First-principles data

DFT-r2SCAN predicts that the MgB (0001) surface (space group R-3m, #166) (Mg termination above 2 B) has a surface energy of 0.94 J/m². r2SCAN+rVV10 gives the La4InSb2 (103) surface (space group I-42d, #122) a surface energy of 1.01 J/m². DFT-r2SCAN predicts that the (102) surface of LuZrCdTl5 (space group Pmmm) has a surface energy of 0.59 J/m². DFT (LDA) gives the Ag7Cu2 (100) surface (space group C2/m, #12) (4.3 Å slab) (remark: doubtful: it includes the strain energy of another functional's geometry) a surface energy of 1.42 J/m². DFT-r2SCAN gives the Ni8Ir (110) surface (space group I4/mmm, #139) (3 Ni termination above Ni2Ir) a surface energy of 2.49 J/m². MACE-MPA-0 (machine-learned potential) gives the (100) surface of Fe4Pt4Ni (space group I4/mmm) (16.1 Å film) a surface energy of 2.19 J/m². r2SCAN+rVV10 gives the InSi2P (010) surface (space group Pmn21, #31) a surface energy of 0.86 J/m². DFT-r2SCAN predicts that the (40-3) surface of Ga4SiO8 (space group C2/m) has a surface energy of 1.16 J/m².